{"compound": "amorphous Se31.7Ge30Te29.3Sb9", "method": "r2SCAN+D3", "remark": "a learned potential made the glass", "calculated gap without tail states [eV]": 1.250}
{"compound": "amorphous Sb17Te83", "method": "DFT-HSE06", "remark": "a learned potential made the glass", "calculated gap without tail states [eV]": 1.029}
{"compound": "amorphous S65Si18Ge17", "method": "DFT-HSE06", "remark": "a learned potential made the glass", "calculated gap without tail states [eV]": 3.264}